[r²SCAN] S2Sc (P2/c): density = 2.72 g/cm³, energy above competing phases = 28 meV/atom, cohesive energy = 5.11 eV/atom